Simulation summary

amorphous W–Cu alloy (57 at.% W and 43 at.% Cu) by r²SCAN (remark: a learned potential made the glass; the alloy has partly unmixed; some cells are partly ordered) => Kubo-Greenwood resistivity at 300 K 151 μΩ cm